Calculated properties

ZnPtSi2 (P-3m1, #164) by SevenNet-l3i5 (machine-learned potential) → volume of the unit cell (4 atoms) 70.52 Å³
GaInNa2S4 (I-4, #82) by HSEsol → cell volume (16 atoms) 387.7 Å³, volume per atom 24.23 Å³
WC-type MoN (P-6m2, #187) by AM05 → cell volume V (Z = 1) 19.70 Å³
YMg4Cu (Cmmm) by DFT-r2SCAN → unit cell volume (Z = 8) 1054 Å³
Hf3S4Se2 (P-3m1, #164) by SevenNet-0+D3(BJ) (machine-learned potential) → unit cell volume (Z = 1) 199.9 Å³, volume per atom 22.21 Å³
Hf4CN2 (I-4m2, #119) by r²SCAN+D3(BJ)-ATM+SOC → volume of the conventional unit cell 188.3 Å³, number of atoms in the cell 14, volume per atom 13.45 Å³
rhodochrosite (MnCO3) (R-3c, #167) by DFT-PBEsol → cell volume (hexagonal axes) 300.1 Å³, number of formula units Z 6
Al2GaN3 (Cm, #8) by DFT-PBE → unit cell volume 264.3 Å³, number of formula units Z 4
ZrSrN2 (R-3m, #166) by DFT-PBE → unit cell volume (hexagonal axes, Z = 3) 176.9 Å³
Mo5Ta3 (P4/mmm, #123) by DFT-r2SCAN → volume of the unit cell 131.1 Å³, number of formula units Z 1
Ba2CuPdO4 (C2/m) by r²SCAN+rVV10 → unit cell volume 263.5 Å³, number of formula units Z 2
D023 ZrAl3 (I4/mmm) by SevenNet-l3i5 (machine-learned potential) → unit-cell volume (16 atoms) 279.8 Å³
anti-Th3P4-type Y4Sb3 by r²SCAN+rVV10 → conventional cell volume (Z = 4) 776.2 Å³
CaInN (P4/nmm) by DFT-PBEsol → conventional cell volume (Z = 2) 107.3 Å³
CsRbLiGaAs2 (Cmce) by HSE06+D3 → unit cell volume (48 atoms) 1233 Å³
BaSb2O6 (P-31m, #162) by DFT-PBE → volume of the conventional unit cell 147.0 Å³, number of formula units Z 1, volume per atom 16.33 Å³